Computed values

## Ti5VC3N3 (space group P3m1)
DFT-r2SCAN results
cell volume: 115.4 Å³
number of atoms in the cell: 12

## NbO (space group Pm3̄m)
DFT-r2SCAN results
cell volume (6 atoms): 75.05 Å³
volume per atom: 12.51 Å³

## HfNbTi₂Si₄ (space group Pmm2)
PET-MAD-S 1.6 (machine-learned potential) results
cell volume (8 atoms): 125.9 Å³

## Fe₂Ni₃ (space group C2/m)
MACE-MPA-0 (machine-learned potential) results
cell volume: 113.4 Å³
number of formula units Z: 2

## BaBeAsH (space group P3m1)
SCAN+rVV10 results
cell volume: 73.13 Å³
number of formula units Z: 1

## GeTi₃O₈ (space group R3m)
DFT-PBEsol results
cell volume (hexagonal axes): 842.5 Å³
number of formula units Z: 3
volume per atom: 23.40 Å³

## Cs₂O (space group Fm3̄m)
DFT-r2SCAN results
cell volume (Z = 4): 371.3 Å³

## LaPdCrO6 (space group P-31c)
DFT-r2SCAN results
cell volume (Z = 2): 230.2 Å³

## V₁₂AsP₃ (space group Fm3̄)
DFT-r2SCAN results
cell volume: 794.9 Å³
number of formula units Z: 4

## stannite Cu₂HgSiTe₄ (space group I4̄2m)
HSEsol results
cell volume: 435.2 Å³
number of atoms in the cell: 16

## Ga₂LuAlO₆ (space group R3)
MACE-MPA-0 (machine-learned potential) results
cell volume (hexagonal axes): 312.7 Å³
number of atoms in the cell: 30

## YScS2 (space group R-3m)
r²SCAN+rVV10 results
cell volume (hexagonal axes, Z = 3): 230.3 Å³

## Ge₅C (space group Imm2)
PET-OMat-S (machine-learned potential) results
cell volume (12 atoms): 231.1 Å³

## Sc₄ZrO₂N₄ (space group C2/m)
DFT-r2SCAN results
cell volume (22 atoms): 272.6 Å³

## FeIr₃ (space group Pm3̄m)
CHGNet 0.3.0 (machine-learned potential) results
remark: not the ground state
cell volume: 54.88 Å³
number of formula units Z: 1

## MgBeSi2As2P2 (space group C2)
r²SCAN-L results
cell volume: 317.3 Å³
number of atoms in the cell: 16

## Mn7Fe (space group Fm-3m)
DFT-r2SCAN results
cell volume: 430.7 Å³
number of formula units Z: 4
volume per atom: 13.46 Å³

## HfPtS₄ (space group P3̄m1)
SevenNet-0+D3(BJ) (machine-learned potential) results
cell volume (Z = 1): 115.5 Å³

## Pd₃Pt₅P (space group Cmcm)
DFT-PBEsol results
cell volume: 527.8 Å³
number of atoms in the cell: 36
volume per atom: 14.66 Å³

## Cd₆HgS₃Te₄ (space group R3m)
PET-MAD-S 1.6 (machine-learned potential) results
cell volume (hexagonal axes): 1292 Å³
number of formula units Z: 3

## ordered GaSe₀.₇₅S₀.₂₅ (space group Cm)
rVV10 results
cell volume (16 atoms): 396.9 Å³
volume per atom: 24.81 Å³

## FeGaO₃ (space group Pc)
DFT-r2SCAN results
cell volume (Z = 8): 415.6 Å³

## Hf₄Ni₇Ge₆ (space group Im3̄m)
DFT-PBEsol results
cell volume: 475.9 Å³
number of atoms in the cell: 34
volume per atom: 14.00 Å³

## wurtzite ZnTe
DFT-r2SCAN results
cell volume (4 atoms): 113.3 Å³
volume per atom: 28.33 Å³